{"compound": "Cl6Gd3N", "space_group": "C2/m", "method": "r²SCAN+rVV10", "remark": "the magnetic order is undecided", "net magnetic moment per f.u. [μB]": 7.0}
{"compound": "NNb4Re2", "space_group": "Fd-3m", "method": "r²SCAN", "net magnetic moment per f.u. [μB]": 0.00}
{"compound": "NpO4Rb2", "space_group": "I4/mmm", "method": "r²SCAN", "net magnetic moment per f.u. [μB]": 0.00}
{"compound": "GaSnTaO6", "space_group": "P2/c", "method": "r²SCAN+rVV10", "net magnetic moment per f.u. [μB]": 0.00}
{"compound": "AsC5Cr2Ti4", "space_group": "P6_3/mmc", "method": "r²SCAN", "net magnetic moment per f.u. [μB]": 0.00}
{"compound": "AgCuO3", "space_group": "Cc", "method": "HSE06", "net magnetic moment per f.u. [μB]": 0.00}
{"compound": "FeRbSe2", "space_group": "I-4m2", "method": "WC", "remark": "not the ground state", "net magnetic moment per f.u. [μB]": 2.36}
{"compound": "Co3Fe2MnNi6", "space_group": "Pmm2", "method": "PBEsol", "remark": "another spin order may be lower", "net magnetic moment per f.u. [μB]": 16.42}
{"compound": "Ho3S6Tm2", "space_group": "C2/m", "method": "r²SCAN", "remark": "4f moments left out", "net magnetic moment per f.u. [μB]": 0.00}
{"compound": "C2Lu2O7", "space_group": "P4_2/m", "method": "r²SCAN", "net magnetic moment per f.u. [μB]": 0.00}
{"compound": "V9InSn2", "space_group": "Cmcm", "method": "r²SCAN", "net magnetic moment per f.u. [μB]": 0.00}
{"compound": "Ga7N8Sc", "space_group": "Cm", "method": "HSE06", "net magnetic moment per f.u. [μB]": 0.00}